- Sr6PtAu2 intermetallic in Pnnm: r2SCAN number of electrons in occupied 5d states per Pt atom 9.6, normalized first moment of the occupied Pt 5d projected density of states about E_F -2.93 eV, number of electrons in occupied 5d states per Au atom 9.9, normalized first moment of the occupied Au 5d projected density of states about E_F -4.82 eV
- Cd2Zn3Al intermetallic in R-3m: PET-MAD-S 1.6 (machine-learned potential) softest optical mode frequency at q = 0 (negative if unstable) 45.64 1/cm
- C20H18S2 in Cmc2_1: r2SCAN+rVV10 electron effective mass along the c axis 3.0 mₑ, electron effective mass along b 3.6 mₑ, electron effective mass along the a axis 5.5 mₑ
- CaNi2PdZn2 intermetallic in P-3m1: r2SCAN softest optical mode frequency at q = 0 (negative if unstable) 92.89 1/cm
- orthorhombic Ca2Si in Pnma, at 300 K: r2SCAN lattice contribution to the thermal conductivity parallel to a 2.2 W/(m·K), b-axis lattice thermal conductivity 2.5 W/(m·K), phonon thermal conductivity parallel to c 2.5 W/(m·K)
- Ca2HfTiO6 (calcium hafnium titanium oxide) in I4/m, +0.8% uniaxial strain along [100]: r2SCAN average volume per atom 12.1 Å³/atom
- Y2Rh2Ge (yttrium rhodium germanide) in C2/c: r2SCAN Ge NQCC (absolute value) 25.2 MHz, highest nuclear quadrupole resonance frequency of germanium 4.14 MHz
- MgPdPtCu intermetallic in Pmmm: r2SCAN (remark: metallic, and in good metals electrons carry most of the heat) B/G 3.13, longitudinal sound velocity v_L 4.40 km s⁻¹, v_t 2.08 km s⁻¹, mean sound velocity v_m 2.34 km s⁻¹, Debye temperature θ_D 288 K, minimum lattice thermal conductivity κ_min 0.81 W/(m·K)
- InGaZnO4 (indium gallium zinc oxide) in P2/m, F at the O position next to Al at the Zn position, an ordered alloy: HSE06 E_bind (> 0 is attractive) for (Al_Zn-F_O)[2+] from Al_Zn[1+] + F_O[1+] -0.42 eV
- TaWTi3C5 (tantalum tungsten titanium carbide) in R3m, on the lattice of ZrWTi3C5: r2SCAN density of states N(E) averaged over approximately E_F ± 0.2 eV 0.305 states/eV per atom
- Tl2Ag2CdF6 (thallium silver cadmium fluoride) in C2/m: r2SCAN calculated smallest direct band-gap energy E_g,dir 2.99 eV, calculated band gap with SOC 2.79 eV
- MoFeSi (molybdenum iron silicide) in F-43m: r2SCAN distance between the nearest iron and silicon atoms 2.38 angstrom, distance between the nearest molybdenum and iron atoms 2.38 angstrom